Simulation summary

AlSnV₆ (space group Pm3̄, No. 200) was studied in r2SCAN meta-GGA, where its magnetic moment per formula unit equals 0.00 μB.